compound  space group  theory  net magnetic moment [μB/formula unit]
Cs3AgCo2Br8  P-3m1  r2SCAN+U+rVV10  0.00
YFe2AsN  No. 63  r²SCAN  0.00